Computed values

Q: What does HSE06+D3(BJ) give for orthorhombic hafnium zirconium selenide (HfZrSe10) in Amm2, orthorhombic (remark: doubtful: it includes the strain energy of another functional's geometry)?
A: The energy relative to the composition-weighted average of ZrSe5 and HfSe5 in their Cmcm forms is 0.005 meV atom⁻¹.